Simulation summary

tetragonal CaIr2Si2 (I4/mmm); DFT-r2SCAN; cell volume (10 atoms): 166.5 Å³
triclinic VP2O7 (P-1); r²SCAN+U; cell volume: 275.8 Å³; number of formula units Z: 2
orthorhombic Cs2SrMgBi2 (Pccm); DFT-PBE; cell volume (Z = 2): 545.3 Å³
tetragonal Cd2GeTe4 (I-42m); PET-MAD-S 1.6 (machine-learned potential); cell volume: 495.4 Å³; number of atoms in the cell: 14; volume per atom: 35.39 Å³
orthorhombic Cs2AgVS4 (Fddd); rVV10; cell volume (Z = 8): 1962 Å³; volume per atom: 30.66 Å³
tetragonal HfPtPdZn (I-4m2); DFT-r2SCAN; cell volume (Z = 2): 126.8 Å³; volume per atom: 15.85 Å³
trigonal Hf2N2S (P-3m1); SevenNet-0 (machine-learned potential); cell volume: 71.69 Å³; number of formula units Z: 1
cubic Mn3Ge (Pm-3n); DFT-PBEsol; cell volume: 89.33 Å³; number of atoms in the cell: 8
trigonal Sn3SSe2 (P-3m1); DFT-PBE; cell volume: 160.5 Å³; number of formula units Z: 1
cubic TiRuRhSn (F-43m); revTPSS; cell volume: 244.6 Å³; number of atoms in the cell: 16; volume per atom: 15.29 Å³
monoclinic Sc3Y2AlN6 (C2); DFT-r2SCAN; cell volume: 290.9 Å³; number of formula units Z: 2; volume per atom: 12.12 Å³
trigonal CoCd5O6 (P3m1); DFT-PBE; cell volume: 194.9 Å³; number of formula units Z: 1
Sc4Be3Ge4 (R3m); DFT-r2SCAN; cell volume (hexagonal axes): 543.5 Å³; number of atoms in the cell: 33
rhombohedral Ca2Rh3Si (R-3m); DFT-r2SCAN; cell volume (hexagonal axes): 307.4 Å³; number of formula units Z: 3; volume per atom: 17.08 Å³
monoclinic BaSrZr2O6 (Pm); rigid-ion Morse (force field) (remark: doubtful); cell volume: 145.8 Å³; number of formula units Z: 1
tetragonal Ba2ZrSnO6 (P4/mmm); MACE-MPA-0 (machine-learned potential); cell volume: 150.4 Å³; number of atoms in the cell: 10
orthorhombic MnNi3Co2 (Amm2); DFT-r2SCAN (remark: doubtful); cell volume: 133.4 Å³; number of atoms in the cell: 12
orthorhombic CsPbBr3; PET-OMAD-S (machine-learned potential); cell volume (20 atoms): 732.4 Å³
hexagonal Zr3Ir2PdAl3 (P-62m); DFT-r2SCAN; cell volume (Z = 1): 156.7 Å³
orthorhombic Ag2CoGe2Te5 (Pmma); r²SCAN+rVV10; cell volume: 506.0 Å³; number of atoms in the cell: 20
tetragonal AlNbO4 (P-4m2); MACE-MPA-0 (machine-learned potential); cell volume (6 atoms): 61.34 Å³; volume per atom: 10.22 Å³
monoclinic PbWO3(TeO3) (Cm); DFT-r2SCAN; cell volume (18 atoms): 261.9 Å³
FeSe (P4/nmm); DFT (LDA) (remark: doubtful); cell volume: 68.53 Å³; number of formula units Z: 2
monoclinic Ca2As2O7 (P2_1); DFT-r2SCAN; cell volume (Z = 2): 313.9 Å³
orthorhombic SrCaMgAsBi (Cmc2_1); vdW-DF3-opt2; cell volume: 596.2 Å³; number of atoms in the cell: 20; volume per atom: 29.81 Å³
tetragonal Ta5Hg (P4/mmm); TPSS; cell volume: 111.1 Å³; number of atoms in the cell: 6
rhombohedral Mg7S5Se2 (R-3m); DFT-HSE06; cell volume (hexagonal axes, Z = 3): 766.3 Å³; volume per atom: 18.25 Å³
orthorhombic RbNaMnO3 (Cmcm); PBE+U; cell volume (Z = 4): 357.8 Å³
orthorhombic Ag2FeBr4 (Cmmm); DFT-r2SCAN; cell volume (14 atoms): 371.7 Å³
cubic BaSrHfZrO6 (F-43m); DFT-PBE; cell volume: 588.7 Å³; number of atoms in the cell: 40; volume per atom: 14.72 Å³
monoclinic ordered Mg0.25Cd0.75Se (P2_1/m); MACE-MPA-0 (machine-learned potential); cell volume: 368.1 Å³; number of atoms in the cell: 16; volume per atom: 23.01 Å³
tetragonal Hf2SeSH4 (P4/mmm); DFT-PBE; cell volume: 310.9 Å³; number of formula units Z: 2; volume per atom: 19.43 Å³